DFT results

Formula  Space group  Functional  Result
Nb4AuAl  Cmmm  r2SCAN  average Nb Bader charge 0.30 e; average Au Bader charge -1.88 e; average Al Bader charge 0.69 e
SrYCuTe2S  Cmcm  r²SCAN+rVV10  average Sr Bader charge 1.50 e; average Y Bader charge 1.89 e; average Cu Bader charge 0.26 e; average Te Bader charge -1.17 e; average S Bader charge -1.31 e
CaMg7Zn5  Imm2  r2SCAN  average Ca Bader charge 1.28 e; average Zn Bader charge -1.83 e
Ag6NiF12  R-3  r²SCAN+U  average Ag Bader charge 1.12 e; average Ni Bader charge 1.55 e; average F Bader charge -0.69 e